Simulation summary

At the HSE06 with spin–orbit coupling level, electrons in MgZn2P2 [P-3m1] shows a Seebeck coefficient at 300 K and a carrier concentration of 1e+18 cm⁻³ of -466 μV/K, a Seebeck coefficient at 300 K and a carrier concentration of 1e+19 cm⁻³ of -271 μV/K, a Seebeck coefficient at 300 K and a carrier concentration of 1e+20 cm⁻³ of -106 μV/K and a Seebeck coefficient at 300 K and a carrier concentration of 1e+21 cm⁻³ of -40 μV/K.

At the r²SCAN level, DyNiGa<sub>2</sub> [Cmcm, #63] shows a V<sub>zz</sub> at the Ni nucleus of 3.30 ×10²¹ V/m², an asymmetry parameter η of the Ni EFG tensor of 0.59, a modulus of the nickel nuclear quadrupole coupling e²Qq/h of 12.9 MHz, a highest Ni NQR frequency of 6.83 MHz, a V<sub>zz</sub> at the Ga nucleus of 6.52 ×10²¹ V/m² and an asymmetry parameter η of the Ga EFG tensor of 0.09.

At the r²SCAN with spin–orbit coupling level, PdO<sub>2</sub> [Pnnm, #58] shows a r2SCAN+SOC band gap of 0.44 eV.

According to r²SCAN, Ca2NiPdSn4 [Amm2] has a Ca 3d PDOS at E<sub>F</sub> (states/eV/Ca atom) of 0.26, a Ni 3d PDOS at E<sub>F</sub> (states/eV/Ni atom) of 0.37, a Pd 4d PDOS at E<sub>F</sub> (states/eV/Pd atom) of 0.15, a Sn 5s PDOS at E<sub>F</sub> (states/eV/Sn atom) of 0.067 and a Sn 5p PDOS at E<sub>F</sub> (states/eV/Sn atom) of 0.28.

At the r²SCAN level, Ce2PtP2O [C2/m] shows a mean Ce Bader volume of 18.7 Å³, a mean Pt Bader volume of 23.4 Å³, a mean P Bader volume of 21.5 Å³ and a mean O Bader volume of 13.0 Å³.

According to r²SCAN+D3, Sb<sub>0.21</sub>Te<sub>0.545</sub>Se<sub>0.245</sub> glass (remark: a learned potential made the glass) has a calculated bandgap without tail states of 0.944 eV.

According to r²SCAN, CaRuB<sub>4</sub> [Cmmm, #65] has a d<sub>NN</sub>(B–B) of 1.71 Å, a Ru–B nearest-neighbor distance of 2.29 Å and a Ca–B nearest-neighbor distance of 2.64 Å.

At the r²SCAN level, NbPd<sub>4</sub>Au [C2/m, #12] shows an interband ε<sub>2</sub> at 3 eV of 23 and an interband ε<sub>2</sub> at 5 eV of 6.1.

At the r²SCAN level, NaBaBiHfO6 [F-43m] shows a m<sub>e</sub>* (DOS) of 0.78 m₀, a N<sub>c</sub> at 300 K of 1.7e+19 per cm³, an energy difference between the first and second conduction bands of 3.62 eV, an effective mass of a hole (m*<sub>h</sub>) of 2.2 m₀, a valence band DOS mass of 8.7 m₀ and a valence-band effective DOS at 300 K of 6.4e+20 per cm³.

At the HSE06 level, a selenium atom occupying an arsenic lattice site (Se<sub>As</sub>) in Sr<sub>3</sub>As<sub>2</sub> [C2/m, #12] (1 in 14) shows a calculated maximum gap around the Fermi energy of 0.311 eV and a largest local spin magnetic moment μ<sub>spin</sub> of 0.007 μB.

According to r²SCAN, LaY<sub>4</sub>Au [P4/mmm, #123] has an average volume per atom of 31 Å3/atom.

According to evGW@r²SCAN, InGa2Al2P5 [Cm] has a calculated band-gap energy of 2.4 eV.